Simulation summary

Within r2SCAN+rVV10, SrEuBr2F2 (P4mm) is found to have a CBM effective mass of 0.56 mₑ.